First-principles data

Task: estimate the r2SCAN + SOC result for hole-type charge carriers in Rb2P3 in #69 (remark: The undoped crystal's own electrons and holes change the coefficient by 10 μV/K or more up to 10¹⁸ per cm³ at 900 K, and the second set's often at heavier doping and lower temperature too. Those values hang on the gap, and on giving electrons and holes the same relaxation time. r2SCAN usually makes a gap too narrow. HSE06 gives these bands a gap of 1.35 eV).
Answer: (S²σ/τ)_max at T = 300 K 4.0 ×10¹⁰ W/(m K² s), (S²σ/τ)_max at T = 600 K 10 ×10¹⁰ W/(m K² s) and (S²σ/τ)_max at T = 900 K 15 ×10¹⁰ W/(m K² s)

Q: What does r2SCANh give for Ca4Ta2O9 in #165 (remark: without LO-TO splitting)?
A: The top zone-centre optical mode is 788 cm-1.